Compound  Symmetry  Case  Functional  Remark  Result
Mn2FeGeN  P4/mmm  -  DFT-r2SCAN  -  shear modulus 63.9 GPa; Young's modulus 162 GPa; Poisson ratio 0.27; density 6.86 g/cm³; hydrostatic bulk modulus 115 GPa; universal anisotropy index 0.69
antifluorite CoLi6O4  -  -  r²SCAN+U  -  electrons per atom (filled shells, Co 3d) 7.2; band centre from the valence band top (filled shells, Co 3d) -2.75 eV; electrons per atom (filled shells, O 2p) 5.4; band centre from the valence band top (filled shells, O 2p) -2.67 eV
orthorhombic Pd2ZrHf  #38  -  DFT-r2SCAN  -  interband ε2 (3 eV) 10; interband ε2 (5 eV) 9.7
TaWB  Cmcm  -  DFT-r2SCAN  -  states at Fermi level with spin-orbit coupling 0.23 per eV per atom; cohesive energy with spin-orbit coupling 7.69 eV/atom
tetragonal AgCaTeF  #129  +0.5% [001] uniaxial strain  DFT-r2SCAN  -  energy relative to the unstrained cell 0.048 meV/atom; uniaxial stress, positive in tension 0.252 GPa
CsTmS2  R-3m  interstitial Tm, in the growth that favours it most  r²SCAN+rVV10 with HSE06 band edges  -  formation energy with Fermi level in mid gap 1.70 eV
triclinic LiMnPO5H  #2  -  r²SCAN+U  -  Neel temperature 51 K; mean field temperature 80 K; Curie Weiss temperature 56 K; magnon bandwidth 19 meV; fastest magnon speed 1.9 km/s; slowest magnon speed 0.92 km/s
BaMn2O3  Immm  at 600 K  r²SCAN+U  -  cubic forces at classical thermal displacements percent of harmonic 28; four phonon percent of heat carrying phonons scattering 16; tunnelling percent of conductivity 18
rhombohedral In7Cu2Sr3  #166  -  DFT-r2SCAN  -  reflectance (450 nm) 60 %; reflectance (550 nm) 64 %; reflectance (633 nm) 66 %; reflectance (650 nm) 67 %
monoclinic MnCo4S8  #12  -  DFT-r2SCAN  -  vibrational free energy (50 K) 47 meV/atom; vibrational free energy (100 K) 45 meV/atom; vibrational free energy (200 K) 34 meV/atom; vibrational free energy (298 K) 14 meV/atom; vibrational free energy (600 K) -88 meV/atom; vibrational free energy (1000 K) -282 meV/atom
tetragonal HgLiCsTe2  #119  V(Te) center  DFT-HSE06  further charges may be stable  transition level above valence band (+2/0) 0.73 eV; transition level below conduction band (+2/0) 0.77 eV; transition level above valence band (0/-2) 1.40 eV; transition level below conduction band (0/-2) 0.11 eV
tetragonal SnCdAs2  #115  -  r²SCAN+rVV10  -  elastic constant (C11) 97.8 GPa; elastic constant (C12) 27.0 GPa; elastic constant (C13) 47.1 GPa; elastic constant (C33) 83.0 GPa; elastic constant (C44) 32.9 GPa; elastic constant (C66) 15.0 GPa